DFT results

* Fe7Pd (space group I4/mmm): PBEsol unit-cell volume (16 atoms) 187.8 Å³
* YTi2Co2 (space group I4/mmm): SevenNet-0 (machine-learned potential) (remark: doubtful: it relaxed to a cell whose proportions differ from the given one's by over 8%) unit-cell volume (Z = 2) 168.7 Å³, volume per atom 16.87 Å³
* cubic Bi2Sn2O7: revTPSS unit-cell volume 1209 Å³, number of atoms in the cell 88
* Ga2PAs (space group P3m1): PBEsol unit-cell volume 87.10 Å³, number of atoms in the cell 4